DFT results

C16H12Cl2CoN8 (space group P-1)
functional: r2SCAN+rVV10
net magnetic moment μ: 0.08 Bohr magnetons per atom